First-principles data

We ran HSE06 on CaCu3Ge4O12 [Im-3] and found that its computed minimum direct energy gap is 4.02 eV. We ran r2SCAN on O 1s core-level photoemission in beta-copper niobate (reference: IrO2, in space group 136) and found that its binding energy below the valence band edge is 528.51 eV, its ΔBE is -1.49 eV, its initial-state core-level shift is -2.55 eV and its screening contribution to ΔE_B is 1.06 eV. We ran r2SCAN on the (010) surface plane of orthorhombic silver indium sulfide (AgInS2) [Pna2_1, orthorhombic] (outermost layer AgInS2, subsurface AgInS2) and found that its mean in-plane tensile surface stress is 0.3 N/m. When orthorhombic ordered Hf0.5Ti0.5Si2 [F222, orthorhombic] (ε_biax = +2.4% in the (001) plane, all other strains zero) is calculated with r2SCAN, the N(E) within ~0.2 eV of E_F is 0.337 states/eV per atom and the average in-plane stress (tensile positive) is 7.018 GPa. We ran r2SCAN+rVV10 on SrGa4(103)/AlInN2(110) [wurtzite (10-10)] (remark: this method failed a lab check: work of separation) and found that its work of separation W_sep is 1.64 J/m2. We ran r2SCAN+U and HSE06 on trigonal ZnNiSnF6 [P312, trigonal] and found that its ε(0) is 17.7. We ran r2SCAN+rVV10 on amorphous Si0.78Ge0.12Al0.1O1.95 (remark: a learned potential made the glass) and found that its constant-volume specific heat (harmonic approximation, 500 K) is 0.901 J g⁻¹ K⁻¹ and its constant-volume specific heat (harmonic approximation, 600 K) is 0.959 J g⁻¹ K⁻¹. We ran r2SCAN with HSE06 band edges on a Li interstitial (Li_i) in orthorhombic Rb4Mg3H10 [Cmce, orthorhombic] (remark: further charges may be stable) and found that its number of unpaired electrons in the +1 charge state is 0.00 and its number of unpaired electrons in the 0 charge state is 1.